According to r2SCAN meta-GGA, Ho2Ir2Si (Immm) has a volume of the conventional unit cell of 193.3 Å³ and a number of formula units Z of 2. At the DFT (PBEsol) level, Ag3HfCl7 (Cm, #8) shows a unit-cell volume (Z = 2) of 559.4 Å³. According to r2SCAN meta-GGA, Y3ThP4 (Cmmm, #65) has a conventional cell volume of 376.8 Å³, a number of formula units Z of 2 and a volume per atom of 23.55 Å³. According to TM, chalcopyrite MgSiAs2 has a cell volume of 369.6 Å³, a number of formula units Z of 4 and a volume per atom of 23.10 Å³. At the optB88-vdW level, In5Cl2Br3 (C2/m) shows a unit cell volume (20 atoms) of 704.8 Å³ and a volume per atom of 35.24 Å³. According to N12, Pb2BeSnTe4 (P2/m, #10) has a unit-cell volume (Z = 1) of 233.5 Å³. According to LAK, Cs2KSbF6 (Fm-3m) has a unit cell volume of 843.0 Å³, a number of atoms in the cell of 40 and a volume per atom of 21.08 Å³. At the DFT (PBEsol) level, GaAlAs2 (Pmc21, #26) shows a unit cell volume of 183.9 Å³ and a number of atoms in the cell of 8. According to r2SCAN meta-GGA, ScHf3Zr (Cm, #8) has a cell volume V (Z = 2) of 228.5 Å³ and a volume per atom of 22.85 Å³. According to MS1, CsC2O2 (C2/m, #12) has a unit cell volume of 399.8 Å³ and a number of atoms in the cell of 20. At the r²SCAN+D3 level, KOH (P21/c, #14) shows a unit cell volume of 158.8 Å³, a number of formula units Z of 4 and a volume per atom of 13.23 Å³. At the PBE0 level, LiAg7Au8F32 (I422, #97) shows a conventional cell volume (96 atoms) of 1479 Å³. According to HISS, ZrTiZnN (P2/m, #10) has a cell volume V of 116.4 Å³, a number of formula units Z of 2 and a volume per atom of 14.55 Å³. At the MACE-MPA-0+D3(BJ) (machine-learned potential) level, NaNbO3 (R3m) shows a volume of the conventional unit cell (hexagonal axes) of 192.8 Å³ and a number of atoms in the cell of 15. According to vdW-DF2, chernovite (YAsO4) has a unit cell volume of 337.0 Å³ and a number of atoms in the cell of 24. According to rVV10, AgCuS6 (C2/m) has a unit cell volume of 347.0 Å³ and a number of formula units Z of 2. At the r2SCAN meta-GGA level, Fe8Co16Sn7Si (Fm-3m, #225) shows a unit cell volume of 1660 Å³ and a number of atoms in the cell of 128. According to r2SCAN meta-GGA, LuMnSi (Pnma) has a cell volume of 214.2 Å³, a number of atoms in the cell of 12 and a volume per atom of 17.85 Å³. According to DFT (PBEsol), Ca2Bi2S7 (Imma, #74) has a unit cell volume of 1076 Å³ and a number of atoms in the cell of 44. According to MACE-MPA-0 (machine-learned potential), LaC2 (Fmmm, #69) has a volume of the unit cell (12 atoms) of 206.0 Å³. At the HSE06 hybrid DFT level, Li3NbO4 (I-43m, #217) shows a unit-cell volume (Z = 8) of 590.7 Å³. At the PET-OMat-S (machine-learned potential) level, Ru3PtNi2 (P3m1) shows a conventional cell volume of 79.77 Å³ and a number of formula units Z of 1. According to r2SCAN meta-GGA, BaNi2Si (Pmmn, #59) has a conventional cell volume (Z = 2) of 157.9 Å³. At the DFT (PBE) level, K2Re3As3 (P-6m2) shows a unit cell volume (Z = 2) of 393.8 Å³.